r2SCAN run on Mg6AuGa5 [#65] finished: mean Bader basin volume (Mg) = 6.3 Å³, mean Bader basin volume (Au) = 34.5 Å³, mean Bader basin volume (Ga) = 29.6 Å³
r2SCAN run on orthorhombic-I zirconia [#61] finished: mean Bader basin volume (Zr) = 10.0 Å³, mean Bader basin volume (O) = 12.7 Å³
r2SCAN run on LaRh3Si2 [#74] finished: mean Bader basin volume (La) = 20.1 Å³, mean Bader basin volume (Rh) = 18.2 Å³, mean Bader basin volume (Si) = 11.9 Å³
r²SCAN+U run on BaMnRuO6 [#149] finished: mean Bader basin volume (Ba) = 25.4 Å³, mean Bader basin volume (Mn) = 6.7 Å³, mean Bader basin volume (Ru) = 9.5 Å³, mean Bader basin volume (O) = 14.4 Å³
r2SCAN run on Zr5Pb3Sn [#193] finished: mean Bader basin volume (Zr) = 17.8 Å³, mean Bader basin volume (Pb) = 30.8 Å³, mean Bader basin volume (Sn) = 26.0 Å³
r²SCAN+rVV10 run on Rb3K3CaBr8 [#166] finished: mean Bader basin volume (Rb) = 29.0 Å³, mean Bader basin volume (K) = 22.2 Å³, mean Bader basin volume (Ca) = 13.9 Å³, mean Bader basin volume (Br) = 45.5 Å³
r2SCAN run on CaMg2In4 [I4/mmm] finished: mean Bader basin volume (Ca) = 16.1 Å³, mean Bader basin volume (Mg) = 8.2 Å³, mean Bader basin volume (In) = 35.5 Å³
r²SCAN+rVV10 run on C13H12N4O9S [#2] finished: mean Bader basin volume (C) = 9.4 Å³, mean Bader basin volume (H) = 4.0 Å³, mean Bader basin volume (O) = 16.5 Å³, mean Bader basin volume (N) = 10.9 Å³, mean Bader basin volume (S) = 5.5 Å³
r2SCAN run on CaLaNi6Pd2B2 [P6/mmm] finished: mean Bader basin volume (Ca) = 11.9 Å³, mean Bader basin volume (La) = 20.0 Å³, mean Bader basin volume (Ni) = 13.0 Å³, mean Bader basin volume (Pd) = 17.4 Å³, mean Bader basin volume (B) = 7.9 Å³
r²SCAN+U run on VSb3(PO4)6 [#1] finished: mean Bader basin volume (V) = 7.7 Å³, mean Bader basin volume (Sb) = 8.5 Å³, mean Bader basin volume (P) = 2.8 Å³, mean Bader basin volume (O) = 15.8 Å³
r2SCAN run on Pt9ZnSb2 [P4/mmm] finished: mean Bader basin volume (Pt) = 16.9 Å³, mean Bader basin volume (Zn) = 10.1 Å³, mean Bader basin volume (Sb) = 14.8 Å³
r2SCAN run on CrCo5 [#12] finished: mean Bader basin volume (Cr) = 10.0 Å³, mean Bader basin volume (Co) = 11.3 Å³
r2SCAN run on MgZn2-type EuMg2 finished: mean Bader basin volume (Eu) = 27.7 Å³, mean Bader basin volume (Mg) = 29.9 Å³
r2SCAN run on LaMg3In2 [#12] finished: mean Bader basin volume (La) = 26.6 Å³, mean Bader basin volume (Mg) = 10.6 Å³, mean Bader basin volume (In) = 47.8 Å³
r2SCAN run on BaSeO3 [P21/m] finished: mean Bader basin volume (Ba) = 24.2 Å³, mean Bader basin volume (Se) = 14.7 Å³, mean Bader basin volume (O) = 16.2 Å³
r2SCAN run on La2Sn2O7 [Fd-3m] finished: mean Bader basin volume (La) = 18.1 Å³, mean Bader basin volume (Sn) = 10.2 Å³, mean Bader basin volume (O) = 14.0 Å³
r2SCAN run on NaRaTiNbO6 [#216] finished: mean Bader basin volume (Na) = 9.1 Å³, mean Bader basin volume (Ra) = 22.0 Å³, mean Bader basin volume (Ti) = 7.0 Å³, mean Bader basin volume (Nb) = 9.0 Å³, mean Bader basin volume (O) = 13.5 Å³
r²SCAN+rVV10 run on C14H10O2 [#2] finished: mean Bader basin volume (C) = 9.5 Å³, mean Bader basin volume (H) = 6.4 Å³, mean Bader basin volume (O) = 19.3 Å³
r²SCAN+rVV10 run on In2S [P31m] finished: mean Bader basin volume (In) = 24.2 Å³, mean Bader basin volume (S) = 25.7 Å³
r2SCAN run on erbium trialuminide [#221] finished: mean Bader basin volume (Er) = 16.2 Å³, mean Bader basin volume (Al) = 19.4 Å³
r2SCAN run on P [Imma] finished: mean Bader basin volume (P) = 16.0 Å³
r2SCAN run on La2ZnGe3 [Fmmm] finished: mean Bader basin volume (La) = 23.7 Å³, mean Bader basin volume (Zn) = 18.6 Å³, mean Bader basin volume (Ge) = 24.3 Å³
r2SCAN run on AgMgPO4 [P-1] finished: mean Bader basin volume (Ag) = 18.1 Å³, mean Bader basin volume (Mg) = 4.8 Å³, mean Bader basin volume (P) = 2.7 Å³, mean Bader basin volume (O) = 13.9 Å³
r2SCAN run on Pd5PtGa2 [#55] finished: mean Bader basin volume (Pd) = 15.3 Å³, mean Bader basin volume (Pt) = 17.8 Å³, mean Bader basin volume (Ga) = 11.6 Å³